Computed values

Within r2SCAN with spin–orbit coupling, CuIn3P2Te2 (space group P-4m2, #115) (remark: The undoped crystal's own electrons and holes change the coefficient by 10 μV/K or more up to 10¹⁹ per cm³ at 600 K and up to 10¹⁹ at 900 K, and the second set's often at heavier doping and lower temperature too. Those values, of which some even have their sign reversed, hang on the gap, and on giving electrons and holes the same relaxation time. r2SCAN usually makes a gap too narrow. HSE06 gives these bands a gap of 0.66 eV) is found to have an intrinsic Seebeck coefficient along the a axis at 300 K of -248 uV/K, an intrinsic Seebeck coefficient along the a axis at 600 K of -135 uV/K, an intrinsic Seebeck coefficient along the a axis at 900 K of -98 uV/K, an intrinsic c-axis thermopower at 300 K of -371 uV/K, an intrinsic c-axis thermopower at 600 K of -231 uV/K and an intrinsic c-axis thermopower at 900 K of -209 uV/K. Within r2SCAN with spin–orbit coupling, Ba2CaGa2As4 (space group C2/m, #12) (remark: The undoped crystal's own electrons and holes change the coefficient by 10 μV/K or more up to 10¹⁸ per cm³ at 300 K, up to 10²⁰ at 600 K and up to 10²⁰ at 900 K, and the second set's often at heavier doping and lower temperature too. Those values, of which some even have their sign reversed, hang on the gap, and on giving electrons and holes the same relaxation time. r2SCAN usually makes a gap too narrow. HSE06 gives these bands a gap of 0.52 eV) is found to have a S (undoped, third-best conducting axis, 300 K) of -76 uV/K, a S (undoped, third-best conducting axis, 600 K) of -72 uV/K and a S (undoped, third-best conducting axis, 900 K) of -45 uV/K. Within r2SCAN with spin–orbit coupling, In2AlAs3 (space group I-4m2) (remark: The undoped crystal's own electrons and holes change the coefficient by 10 μV/K or more up to 10¹⁸ per cm³ at 900 K, and the second set's often at heavier doping and lower temperature too. Those values hang on the gap, and on giving electrons and holes the same relaxation time. r2SCAN usually makes a gap too narrow. HSE06 gives these bands a gap of 1.03 eV) is found to have an intrinsic Seebeck coefficient along the a axis at 600 K of -483 uV/K, an intrinsic Seebeck coefficient along the a axis at 900 K of -318 uV/K, an intrinsic c-axis thermopower at 600 K of -484 uV/K and an intrinsic c-axis thermopower at 900 K of -308 uV/K. TaSb2 (tantalum diantimonide) (space group C2/m, #12) was studied in r2SCAN with spin–orbit coupling (remark: The undoped crystal's own electrons and holes change the coefficient by 10 μV/K or more up to 10²⁰ per cm³ at 300 K, up to 10²¹ at 600 K and up to 10²¹ at 900 K, and the second set's often at heavier doping and lower temperature too. Those values, of which some even have their sign reversed, hang on the overlap, and on giving electrons and holes the same relaxation time. HSE06 gives these bands no gap), where its Seebeck coefficient S of the undoped material at 300 K equals -12 uV/K, its Seebeck coefficient S of the undoped material at 600 K equals -23 uV/K and its Seebeck coefficient S of the undoped material at 900 K equals -26 uV/K. SnTeSe4 (space group P2/m, #10) was studied in HSE06 with spin–orbit coupling, where its Seebeck coefficient S of the undoped material at 300 K equals 1 uV/K, its Seebeck coefficient S of the undoped material at 600 K equals 27 uV/K and its Seebeck coefficient S of the undoped material at 900 K equals 20 uV/K. Ba2BiInSe5 (space group Cmc21) was studied in HSE06 with spin–orbit coupling, where its intrinsic Seebeck coefficient along the a axis at 900 K equals -468 uV/K, its S_b (undoped, 900 K) equals -201 uV/K and its intrinsic c-axis thermopower at 900 K equals 613 uV/K. Ca2Sb2O2Se3 (space group C2/m, #12) was studied in r2SCAN with spin–orbit coupling (remark: The undoped crystal's own electrons and holes change the coefficient by 10 μV/K or more up to 10¹⁸ per cm³ at 600 K and up to 10¹⁹ at 900 K, and the second set's often at heavier doping and lower temperature too. Those values hang on the gap, and on giving electrons and holes the same relaxation time. r2SCAN usually makes a gap too narrow. HSE06 gives these bands a gap of 0.63 eV), where its S (undoped, third-best conducting axis, 300 K) equals 136 uV/K, its S (undoped, third-best conducting axis, 600 K) equals 81 uV/K and its S (undoped, third-best conducting axis, 900 K) equals 82 uV/K. Within HSE06 with spin–orbit coupling, MgAs2 (space group I4122, #98) is found to have an intrinsic Seebeck coefficient along the a axis at 900 K of -569 uV/K and an intrinsic c-axis thermopower at 900 K of -364 uV/K. Hg2SnSe4 (space group I-4, #82) was studied in HSE06 with spin–orbit coupling, where its intrinsic Seebeck coefficient along the a axis at 600 K equals -564 uV/K, its intrinsic Seebeck coefficient along the a axis at 900 K equals -378 uV/K, its intrinsic c-axis thermopower at 600 K equals -565 uV/K and its intrinsic c-axis thermopower at 900 K equals -370 uV/K. CaBi3O6 (space group R-3, #148) was studied in HSE06 with spin–orbit coupling, where its Seebeck coefficient S of the undoped material at 300 K equals 8 uV/K, its Seebeck coefficient S of the undoped material at 600 K equals 15 uV/K and its Seebeck coefficient S of the undoped material at 900 K equals 18 uV/K. Tb2MgGe2 (space group P4/mbm) was studied in DFT-HSE06, where its Seebeck coefficient S of the undoped material at 300 K equals 2 uV/K, its Seebeck coefficient S of the undoped material at 600 K equals 4 uV/K and its Seebeck coefficient S of the undoped material at 900 K equals 5 uV/K. Within r2SCAN with spin–orbit coupling, CdZnO2 (space group P-4m2, #115) (remark: The undoped crystal's own electrons and holes change the coefficient by 10 μV/K or more up to 10¹⁹ per cm³ at 600 K and up to 10²⁰ at 900 K, and the second set's often at heavier doping and lower temperature too. Those values, of which some even have their sign reversed, hang on the gap, and on giving electrons and holes the same relaxation time. r2SCAN usually makes a gap too narrow. HSE06 gives these bands a gap of 1.44 eV) is found to have a Seebeck coefficient S of the undoped material at 300 K of -497 uV/K, a Seebeck coefficient S of the undoped material at 600 K of -237 uV/K and a Seebeck coefficient S of the undoped material at 900 K of -158 uV/K. Within r2SCAN with spin–orbit coupling, ZrGeTe4 (space group Cmc21, #36) (remark: The undoped crystal's own electrons and holes change the coefficient by 10 μV/K or more up to 10¹⁹ per cm³ at 600 K and up to 10¹⁹ at 900 K, and the second set's often at heavier doping and lower temperature too. Those values, of which some even have their sign reversed, hang on the gap, and on giving electrons and holes the same relaxation time. r2SCAN usually makes a gap too narrow. HSE06 gives these bands a gap of 0.62 eV) is found to have an intrinsic Seebeck coefficient along the a axis at 300 K of -190 uV/K, an intrinsic Seebeck coefficient along the a axis at 600 K of -116 uV/K, an intrinsic Seebeck coefficient along the a axis at 900 K of -43 uV/K, a S_b (undoped, 300 K) of -186 uV/K, a S_b (undoped, 600 K) of -100 uV/K and a S_b (undoped, 900 K) of -69 uV/K. Within r2SCAN with spin–orbit coupling, Ag2CdSiTeS3 (space group Cm, #8) (remark: The undoped crystal's own electrons and holes change the coefficient by 10 μV/K or more up to 10¹⁸ per cm³ at 900 K, and the second set's often at heavier doping and lower temperature too. Those values hang on the gap, and on giving electrons and holes the same relaxation time. r2SCAN usually makes a gap too narrow. HSE06 gives these bands a gap of 1.49 eV) is found to have a Seebeck coefficient S of the undoped material at 600 K of -494 uV/K and a Seebeck coefficient S of the undoped material at 900 K of -334 uV/K. Ag2In2Se3S (space group C2, #5) was studied in r2SCAN with spin–orbit coupling (remark: The undoped crystal's own electrons and holes change the coefficient by 10 μV/K or more up to 10¹⁸ per cm³ at 600 K and up to 10¹⁹ at 900 K, and the second set's often at heavier doping and lower temperature too. Those values, of which some even have their sign reversed, hang on the gap, and on giving electrons and holes the same relaxation time. r2SCAN usually makes a gap too narrow. HSE06 gives these bands a gap of 1.15 eV), where its undoped Seebeck coefficient along the best-conducting direction at 600 K equals -363 uV/K, its undoped Seebeck coefficient along the best-conducting direction at 900 K equals -264 uV/K, its thermopower S at 600 K (undoped, direction of second-highest electrical conductivity) equals -415 uV/K, its thermopower S at 900 K (undoped, direction of second-highest electrical conductivity) equals -284 uV/K, its S (undoped, third-best conducting axis, 600 K) equals -444 uV/K and its S (undoped, third-best conducting axis, 900 K) equals -299 uV/K. Within r2SCAN with spin–orbit coupling, Sr2ZnP2 (space group Cmc21, #36) is found to have an intrinsic Seebeck coefficient along the a axis at 600 K of -259 uV/K, an intrinsic Seebeck coefficient along the a axis at 900 K of -236 uV/K, a S_b (undoped, 600 K) of 330 uV/K, a S_b (undoped, 900 K) of 313 uV/K, an intrinsic c-axis thermopower at 600 K of -439 uV/K and an intrinsic c-axis thermopower at 900 K of -316 uV/K. Within HSE06 with spin–orbit coupling, CdGaSbTe (space group R3m) is found to have an intrinsic Seebeck coefficient along the a axis at 300 K of -421 uV/K, an intrinsic Seebeck coefficient along the a axis at 600 K of -272 uV/K, an intrinsic Seebeck coefficient along the a axis at 900 K of -206 uV/K, an intrinsic c-axis thermopower at 300 K of -623 uV/K, an intrinsic c-axis thermopower at 600 K of -273 uV/K and an intrinsic c-axis thermopower at 900 K of -139 uV/K. Within r2SCAN with spin–orbit coupling, CaAlSiH (space group P3m1) (remark: The undoped crystal's own electrons and holes change the coefficient by 10 μV/K or more up to 10¹⁸ per cm³ at 600 K and up to 10¹⁹ at 900 K, and the second set's often at heavier doping and lower temperature too. Those values, of which some even have their sign reversed, hang on the gap, and on giving electrons and holes the same relaxation time. r2SCAN usually makes a gap too narrow. HSE06 gives these bands a gap of 0.89 eV) is found to have an intrinsic Seebeck coefficient along the a axis at 600 K of -267 uV/K, an intrinsic Seebeck coefficient along the a axis at 900 K of -211 uV/K, an intrinsic c-axis thermopower at 600 K of 225 uV/K and an intrinsic c-axis thermopower at 900 K of 113 uV/K. Within HSE06 with spin–orbit coupling, beta-MoSi2 (space group P6222) is found to have a Seebeck coefficient S of the undoped material at 300 K of -46 uV/K, a Seebeck coefficient S of the undoped material at 600 K of -3 uV/K and a Seebeck coefficient S of the undoped material at 900 K of 41 uV/K. Within r2SCAN with spin–orbit coupling, Bi3CuS5 (space group C2/m, #12) (remark: The undoped crystal's own electrons and holes change the coefficient by 10 μV/K or more up to 10¹⁹ per cm³ at 300 K, up to 10²⁰ at 600 K and up to 10²⁰ at 900 K, and the second set's often at heavier doping and lower temperature too. Those values, of which some even have their sign reversed, hang on the gap, and on giving electrons and holes the same relaxation time. r2SCAN usually makes a gap too narrow. HSE06 gives these bands a gap of 0.38 eV) is found to have an undoped Seebeck coefficient along the best-conducting direction at 300 K of -97 uV/K, an undoped Seebeck coefficient along the best-conducting direction at 600 K of -64 uV/K, an undoped Seebeck coefficient along the best-conducting direction at 900 K of -50 uV/K, a thermopower S at 300 K (undoped, direction of second-highest electrical conductivity) of 90 uV/K, a thermopower S at 600 K (undoped, direction of second-highest electrical conductivity) of 113 uV/K and a thermopower S at 900 K (undoped, direction of second-highest electrical conductivity) of 98 uV/K. Within HSE06 with spin–orbit coupling, CaLaBiTe (space group R3m) is found to have a Seebeck coefficient S of the undoped material at 300 K of -120 uV/K, a Seebeck coefficient S of the undoped material at 600 K of -103 uV/K and a Seebeck coefficient S of the undoped material at 900 K of -94 uV/K. Sr3AlSb3 (space group Cmce) was studied in r2SCAN with spin–orbit coupling (remark: The undoped crystal's own electrons and holes change the coefficient by 10 μV/K or more up to 10¹⁹ per cm³ at 900 K, and the second set's often at heavier doping and lower temperature too. Those values hang on the gap, and on giving electrons and holes the same relaxation time. r2SCAN usually makes a gap too narrow. HSE06 gives these bands a gap of 0.83 eV), where its S_b (undoped, 300 K) equals -269 uV/K, its S_b (undoped, 600 K) equals -93 uV/K and its S_b (undoped, 900 K) equals -53 uV/K. Within r2SCAN with spin–orbit coupling, Ca3GaN3 (space group P63/m, #176) (remark: The undoped crystal's own electrons and holes change the coefficient by 10 μV/K or more up to 10¹⁸ per cm³ at 900 K, and the second set's often at heavier doping and lower temperature too. Those values hang on the gap, and on giving electrons and holes the same relaxation time. r2SCAN usually makes a gap too narrow. HSE06 gives these bands a gap of 1.86 eV) is found to have an intrinsic Seebeck coefficient along the a axis at 900 K of -662 uV/K and an intrinsic c-axis thermopower at 900 K of -272 uV/K. Within r2SCAN with spin–orbit coupling, YBiSe3 (space group P21/m, #11) (remark: The undoped crystal's own electrons and holes change the coefficient by 10 μV/K or more up to 10¹⁸ per cm³ at 900 K, and the second set's often at heavier doping and lower temperature too. Those values hang on the gap, and on giving electrons and holes the same relaxation time. r2SCAN usually makes a gap too narrow. HSE06 gives these bands a gap of 1.04 eV) is found to have a Seebeck coefficient S of the undoped material at 600 K of -87 uV/K and a Seebeck coefficient S of the undoped material at 900 K of -88 uV/K.